Simulation summary

Crystal & Symmetry & Functional & Mean distance from Na to its 4 nearest neighbours [Å] \\
\hline
K$_4$NaLi$_3$S$_2$Se$_2$ & Fmm2, No. 42 & DFT-r2SCAN & 2.738 \\
NaLi$_5$Cl$_3$Br$_3$ & P1, No. 1 & DFT-HSE06 & 2.725 \\